Calculated properties

Q: What does DFT (r2SCAN) give for Mn1 Na2 S4 Ti1 [P2/m, #10]?
A: The √⟨u_a²⟩ of Ti at 298 K is 0.102 Å, the r.m.s. amplitude of vibration of titanium parallel to the b axis at 298 K is 0.093 Å, the r.m.s. amplitude of thermal vibration of Ti along the c-axis at T = 298 K is 0.112 Å, the √⟨u_a²⟩ of S at 298 K is 0.091 Å, the r.m.s. amplitude of vibration of sulfur parallel to the b axis at 298 K is 0.090 Å and the r.m.s. amplitude of thermal vibration of S along the c-axis at T = 298 K is 0.092 Å.